Computed values

| crystal | functional | shortest distance across [Å] | interface dipole [eV] |
|---|---|---|---|
| pyrite-type PdAs2(100) on top of tetragonal ZnGa2Te4(100) | r²SCAN+rVV10 | 2.41 | -0.00516 |